First-principles data

r²SCAN+rVV10 run on Sr4AuGa (P4/mmm) finished: net magnetic moment = 0.0 μB/atom
BLYP run on Pd3NiAu2 (P4/mmm), spins alternating (001) planes finished: net magnetic moment = 0.0 μB/atom
r²SCAN+rVV10 run on C12H32Br2CoO10 (P-1, no. 2) finished: net magnetic moment = 0.0 μB/atom
HSE run on CaLaNb2O3N3 (Pm, no. 6) finished: net magnetic moment = 0.0 μB/atom